Task: estimate the DFT (PBEsol) result for Al2La2SiGeO10 (space group C2, No. 5) (remark: doubtful: the cell and its end members may not have kept one structure).
Answer: energy of mixing from LaAlGeO5 and LaAlSiO5 in the C2/c structure 2.728 meV/atom